Computed values

SrPt2Zn3 (P6/mmm) by r²SCAN -> conventional cell volume (6 atoms) 110.1 Å³
BAl3N3P (Amm2) by LDA -> conventional cell volume (Z = 2) 173.2 Å³
BaTiF6 (R-3m) by optB88-vdW -> conventional cell volume (hexagonal axes) 352.8 Å³, number of atoms in the cell 24, volume per atom 14.70 Å³
β-MnB by r²SCAN -> conventional cell volume 66.80 Å³, number of atoms in the cell 8
ZrTiMn (Imma) by r²SCAN -> conventional cell volume 219.0 Å³, number of formula units Z 4
Nb3OsO (Im-3) by r²SCAN -> conventional cell volume (40 atoms) 591.6 Å³, volume per atom 14.79 Å³
fcc Ar by LDA (remark: doubtful: the pseudopotential, basis or grid may have caused an error) -> conventional cell volume (4 atoms) 114.7 Å³, volume per atom 28.66 Å³
Pb5STe4 (I4/mmm) by GFN1-xTB (tight binding) -> conventional cell volume 574.1 Å³, number of formula units Z 2
Ba2CdSi2O7 (P-421m) by r²SCAN -> conventional cell volume (Z = 2) 388.8 Å³
LaAgZnGa2 (F222) by r2SCAN+SOC -> conventional cell volume 406.0 Å³, number of formula units Z 4
Nb6Mn7 (R-3m) by PET-OMat-S (machine-learned potential) -> conventional cell volume (hexagonal axes, Z = 3) 556.4 Å³
tetragonal PbWO4 by HSEsol -> conventional cell volume (Z = 4) 351.6 Å³
TiSnPtTe6 (P3m1) by rVV10 -> conventional cell volume 265.2 Å³, number of formula units Z 1, volume per atom 29.46 Å³
NaCl-type CdS by AM05 -> conventional cell volume (Z = 4) 159.0 Å³
Cd2HgZnSe4 (Imm2) by HSE06 -> conventional cell volume 882.9 Å³, number of atoms in the cell 32
ZrAuZn2 (P4/mmm) by r²SCAN -> conventional cell volume 69.00 Å³, number of atoms in the cell 4
SiC (P-6m2) by non-SCC DFTB (tight binding) -> conventional cell volume (2 atoms) 23.25 Å³
MgZnO2 (P3m1) by PBEsol+D3(BJ) -> conventional cell volume (4 atoms) 46.47 Å³, volume per atom 11.62 Å³
SiGe3O8 (P2_12_12) by r²SCAN -> conventional cell volume 348.2 Å³, number of atoms in the cell 24
LiAg (Cmcm) by PBEsol -> conventional cell volume (8 atoms) 127.8 Å³, volume per atom 15.97 Å³
TlSbTe2 (R-3m) by PET-OMAD-S (machine-learned potential) -> conventional cell volume (hexagonal axes) 386.6 Å³, number of atoms in the cell 12
Ca2LuAu7P3 (I-4m2) by SG4 -> conventional cell volume 498.8 Å³, number of atoms in the cell 26, volume per atom 19.18 Å³
YBi2O4I (P4/mmm) by r2SCAN+D4 -> conventional cell volume 146.2 Å³, number of formula units Z 1, volume per atom 18.28 Å³
In2HfZn3 (P4/mmm) by mBEEF -> conventional cell volume 113.5 Å³, number of atoms in the cell 6, volume per atom 18.91 Å³
Cd3Se2S (F222) by PBEsol (remark: doubtful: it relaxed to a cell whose proportions differ from the given one's by over 8%) -> conventional cell volume 649.3 Å³, number of formula units Z 4
GaAlN2 (I-42d) by PBEsol -> conventional cell volume 174.6 Å³, number of formula units Z 4, volume per atom 10.91 Å³
AuAg3 (I4/mmm) by PET-MAD-S 1.6 (machine-learned potential) -> conventional cell volume (8 atoms) 140.6 Å³
Ga5TiO4 (P-1) by r²SCAN -> conventional cell volume (40 atoms) 607.2 Å³
LaAu2Pt3 (Cmmm) by r²SCAN -> conventional cell volume (12 atoms) 235.5 Å³, volume per atom 19.62 Å³
Ta4As3P5 (P1) by SCAN+rVV10 -> conventional cell volume 196.9 Å³, number of formula units Z 1
MgCu2SnTe4 (I-42m) by HSE06 -> conventional cell volume 483.5 Å³, number of formula units Z 2
Ag3Sn (I4/mmm) by PBEsol -> conventional cell volume (Z = 2) 145.6 Å³, volume per atom 18.20 Å³